InBiSb6Te12 (Pm) by PET-OMat-S+D3(BJ) (machine-learned potential) -> conventional cell volume (Z = 1) 635.6 Å³, volume per atom 31.78 Å³
YAl4BN6 (P3m1) by DFT-PBEsol -> conventional cell volume 129.5 Å³, number of atoms in the cell 12
intermetallic AgMgSn (I4mm) by DFT-r2SCAN -> conventional cell volume 126.9 Å³, number of formula units Z 2
intermetallic ZrCoRhAl (F-43m) by DFT-r2SCAN -> conventional cell volume 239.0 Å³, number of atoms in the cell 16, volume per atom 14.94 Å³
alpha-Ti3C2Si by WC -> conventional cell volume 141.7 Å³, number of atoms in the cell 12
thallium silver manganese bromide TlAgMn2Br8 (P-3) by r2SCAN+U+rVV10 -> conventional cell volume (Z = 1) 354.1 Å³
In3GaAl2Sb5P (Cm) by LAK -> conventional cell volume 769.0 Å³, number of atoms in the cell 24
chromium iron phosphide CrFeP (P-62m) by DFT-r2SCAN -> conventional cell volume (9 atoms) 103.9 Å³
Rb6PdGe4Cl24 (Cm) by r2SCAN+rVV10 -> conventional cell volume (Z = 2) 1995 Å³, volume per atom 28.50 Å³
cerium cobalt silicide CeCoSi3 (Fmm2) by SOGGA11 -> conventional cell volume 330.0 Å³, number of formula units Z 4, volume per atom 16.50 Å³
Sc4AsSe3 (I4/mmm) by DFT-PBEsol -> conventional cell volume (16 atoms) 314.7 Å³, volume per atom 19.67 Å³
nickel silicide Ni3Si4 (C2/m) by DFT-PBEsol -> conventional cell volume 177.9 Å³, number of formula units Z 2
Cd3ZnS3Se (Pm) by DFT (LDA) -> conventional cell volume 184.7 Å³, number of formula units Z 1
scandium gallium aluminum nitride Sc2GaAlN4 (P4mm) by HISS -> conventional cell volume 80.43 Å³, number of formula units Z 1
BaZnGe (P4/nmm) by DFT-HSE06 -> conventional cell volume (6 atoms) 160.5 Å³
Ga3AlP2Sb2 (Amm2) by DFT-PBEsol -> conventional cell volume (16 atoms) 386.7 Å³